Calculated properties

Calculations on K2BaTi2N4 (I41/acd) with GGA-PBEsol yield a crystal density of 3.95 g/cm³.
Calculations on Na11Te4F3 (I4mm, no. 107) with r²SCAN yield an optical permittivity ε_opt of 3.82, a frequency of the lowest-lying optical mode of 37 cm⁻¹, a highest phonon frequency at Γ with the non-analytical term correction of 333 cm⁻¹ and a frequency of Na vibrating in phase with its periodic images of 164 cm⁻¹.